DFT-r2SCAN predicts that rhombohedral lutetium orthoaluminate (R-3c, No. 167) has an effective mass of electrons of 0.45 m_0. DFT-PBEsol predicts that a freestanding sheet of ordered GeS1.5Se0.5 (fixed Sn2S3Se cell) (remark: doubtful) has an effective mass of electrons of 0.35 m_0. HLE16 gives monoclinic Rb4PdPtSe4 (C2/m, No. 12) an effective mass of electrons of 0.87 m_0. r2SCAN+U+rVV10 predicts that FeGe2F6 (C2/c) has an effective mass of electrons of 0.41 m_0. r2SCAN+rVV10 gives monoclinic K2HoYTe4 (P2/m, No. 10) an effective mass of electrons of 0.51 m_0. r2SCAN+U gives hexagonal ordered Ba0.5Sr0.5CoO3 (P-6m2, No. 187) an effective mass of electrons of 15.00 m_0. r2SCAN+U+rVV10 gives monoclinic KLiFeBr5 (C2/c, No. 15) an effective mass of electrons of 41.00 m_0. DFT-PBEsol predicts that Ag2B2SSe3 (C2) (C2 order with 33% unlike pairs) has an effective mass of electrons of 0.33 m_0. r2SCAN+rVV10 predicts that BaMg2Sb2 (P-3m1) has an effective mass of electrons of 0.36 m_0. r2SCAN+rVV10 predicts that monoclinic SiI2Br (C2/m, No. 12) has an effective mass of electrons of 0.87 m_0. r2SCAN+U predicts that monoclinic Bi2CoGaO6 (Cm, No. 8) has an effective mass of electrons of 1.50 m_0. r2SCAN+D3(BJ)-ATM gives triclinic Na2YCuI5Br (P1, No. 1) (remark: doubtful) an effective mass of electrons of 1.32 m_0. r2SCAN+rVV10 predicts that triclinic C12H6N2S3 (P-1, No. 2) has an effective mass of electrons of 7.40 m_0. r2SCAN+rVV10 predicts that cubic K2SiCl6 (Fm-3m, No. 225) has an effective mass of electrons of 0.53 m_0. DFT-r2SCAN predicts that Rb5AuO2Te (P4/mmm) has an effective mass of electrons of 0.94 m_0. r2SCAN+U gives LiMnF4 (I41md) an effective mass of electrons of 9.70 m_0.